Task: estimate the r²SCAN result for chalcopyrite AgGaS2 [I-42d].
Answer: enthalpy of formation -0.63 eV/atom
In the lab, it shows a formation enthalpy of -302.8 kJ/mol, or -0.7846 eV/atom (298 K, EMF).

Task: estimate the GGA-PBEsol result for Ba2CdWO6 [I4/m].
Answer: enthalpy of formation -2.49 eV/atom

Task: estimate the r²SCAN+rVV10 result for Cs2HoYSe4 [P2/m].
Answer: enthalpy of formation -2.04 eV/atom

Task: estimate the r²SCAN-L result for ZnZrIrNi [F-43m].
Answer: enthalpy of formation -0.54 eV/atom

Q: What does r²SCAN+U+rVV10 give for KCu2TeCl8 [P-1]?
A: The enthalpy of formation is -0.95 eV/atom.

Q: What does r²SCAN give for W3Ir29 [Pm-3m] (spin-unpolarized)?
A: The enthalpy of formation is -0.11 eV/atom.

Q: What does r²SCAN+U give for MnSn3(PO4)4 [Pm]?
A: The enthalpy of formation is -2.19 eV/atom.

Q: What does r²SCAN give for hexagonal Ni2In [P63/mmc]?
A: The enthalpy of formation is -0.01 eV/atom.

Task: estimate the r²SCAN result for La5MgCo2 [Immm].
Answer: enthalpy of formation 0.04 eV/atom

Task: estimate the r²SCAN result for MgNi3O7 [R-3c].
Answer: enthalpy of formation -1.25 eV/atom

Task: estimate the RPA@r²SCAN result for HfTiSi2C4 [P3m1].
Answer: enthalpy of formation -0.09 eV/atom

Q: What does r²SCAN give for HfVMo [Imma]?
A: The enthalpy of formation is -0.14 eV/atom.

Task: estimate the r²SCAN result for ScPd3Au4 [Immm].
Answer: enthalpy of formation -0.48 eV/atom

Task: estimate the r²SCAN result for ZrPt2Zn2 [I4/mmm].
Answer: enthalpy of formation -0.74 eV/atom

Q: What does HSE06 give for Ba2Te2SeS3 [Fmm2]?
A: The enthalpy of formation is -1.12 eV/atom.

Q: What does MACE-MPA-0 (machine-learned potential) give for La2ScInO6 [P21/c]?
A: The enthalpy of formation is -3.18 eV/atom.

Q: What does r²SCAN+U give for MnF3 (manganese trifluoride) [P4/m]?
A: The enthalpy of formation is -2.75 eV/atom.
Measurements on MnF3 (C2/c) find a formation enthalpy of -1071 kJ/mol (298.15 K).

Q: What does r²SCAN+rVV10 give for K2Se (potassium selenide) [Pnma]?
A: The enthalpy of formation is -1.29 eV/atom.
Experimentally, K2Se (cubic, Fm-3m) has a formation enthalpy of -375 kJ/mol.

Task: estimate the PET-MAD-S 1.6 (machine-learned potential) result for ZrNbMo2SiGe [Pm] ((1,1) superlattice).
Answer: enthalpy of formation -0.59 eV/atom

Q: What does r²SCAN+rVV10 give for C18H16N6 [P21/c]?
A: The enthalpy of formation is 0.02 eV/atom.

Task: estimate the r²SCAN result for ZnGa4Bi [C2/m].
Answer: enthalpy of formation 0.11 eV/atom

Task: estimate the PET-OMat-S (machine-learned potential) result for Co2Ni4Cu3Pt [C2].
Answer: enthalpy of formation 0.01 eV/atom

Task: estimate the r²SCAN+rVV10 result for BiPd2ZrS6 [P2/m].
Answer: enthalpy of formation -0.77 eV/atom

Task: estimate the r²SCAN result for YV2Ru2 [I4/mmm].
Answer: enthalpy of formation -0.28 eV/atom

Q: What does r²SCAN give for YScPd6 [P4/mmm]?
A: The enthalpy of formation is -0.87 eV/atom.

Task: estimate the GGA-PBEsol result for Au3Sn3Bi2Sb [P1].
Answer: enthalpy of formation -0.05 eV/atom

Task: estimate the MACE-MPA-0 (machine-learned potential) result for Rb2V2BrCl5 [Amm2] (remark: not the ground state).
Answer: enthalpy of formation -1.58 eV/atom

Task: estimate the MS-PBEl result for Co2Cu4Al9 [P-3m1] (remark: doubtful: it includes the strain energy of another functional's geometry).
Answer: enthalpy of formation -0.34 eV/atom

Task: estimate the r²SCAN result for Tl3Al2(PO4)3 [Pnma].
Answer: enthalpy of formation -2.40 eV/atom

Task: estimate the r²SCAN result for Na2CdO2 [P21/c].
Answer: enthalpy of formation -1.31 eV/atom

Task: estimate the r²SCAN result for YSc [Pnma].
Answer: enthalpy of formation 0.03 eV/atom

Q: What does optB88-vdW give for B1 rubidium fluoride?
A: The enthalpy of formation is -2.89 eV/atom.
Measurements on it find a formation enthalpy of -557.7 kJ/mol (B1, 298.15 K).